Al1 Bi1 Ni2 Zr2 (space group I4̄2d), conduction electrons | HSE06 with spin–orbit coupling | (S²σ/τ)_max at T = 300 K 12 ×10¹⁰ W/(m K² s) | (S²σ/τ)_max at T = 600 K 31 ×10¹⁰ W/(m K² s) | (S²σ/τ)_max at T = 900 K 52 ×10¹⁰ W/(m K² s)
Y4FeRuCo2 (space group Pm) | DFT-PBEsol | minimum first-shell distance around Fe 2.200 angstrom | maximum distance from Fe to its first-shell neighbors 2.200 angstrom
Ag1 Ce1 Se3 Sr1 (space group Cmcm) | r2SCAN+rVV10 | average QTAIM charge of Ag 0.11 e | average QTAIM charge of Sr 1.54 e | average QTAIM charge of Ce 1.78 e | average QTAIM charge of Se -1.14 e
In1 S3 Sc1 (space group Cmc2₁) | r2SCAN+rVV10 and r2SCAN | mean polar LO phonon energy 41 meV
Co2 Fe1 (space group C2/m) | DFT-r2SCAN | spontaneous magnetization 2.28 T | spin polarization at the Fermi level -62 %
theta-Al₂O₃, Mg_Al center, 4i site at (0.34, 0, 0.18) | r2SCAN with HSE06 band edges (remark: further charges may be stable) | transition level ε(−/0) measured from the VBM 1.45 eV | transition level ε(−/0) measured down from the CBM 5.11 eV [observed: Al2O3 (sapphire, R-3c): defect level above the valence band 0.7 eV (single crystal, for Mg, 220 to 300 K, acceptor, thermal energy to free trapped hole, compensated crystals after UV excitation, thermal recombination kinetics)]
B4 V1 Zr1 (space group P6/mmm), SL with (m, n) = (1, 1) | PBEsol+DMFT | maximum PM-phase persistent d-shell moment 0.134 Bohr magnetons | largest instantaneous d-shell magnetic moment 1.777 Bohr magnetons | mass enhancement factor 1.155
Ag2 Ge1 Mg1 O4 (space group I4̄) | DFT-r2SCAN | 16 component of the elastic stiffness tensor in Voigt notation -2.0 GPa
Br6 K2 Rb1 Sc1 (space group R3) | DFT-r2SCAN | min. optical phonon freq. at Γ (imag. as negative) 38.79 cm^-1 | direction-averaged optical dielectric constant 2.692 | directionally averaged long-wavelength refractive index 1.641 | Δn (n_e − n_o) -0.001
C1 Ga1 Ti2 V1 (space group P4/mmm) | DFT-r2SCAN | theoretical E_gap 0.00 eV
Al1 Cu2 In1 S1 Se3 (space group P1), neutral V_Cu center, Cu-rich growth conditions | DFT-r2SCAN | defect formation energy 0.34 eV
Cu4 Ge3 La2 Pd1 (space group P4̄m2) | DFT-r2SCAN | R(450 nm) 46 % | R(550 nm) 51 % | R(633 nm) 53 % | R(650 nm) 54 %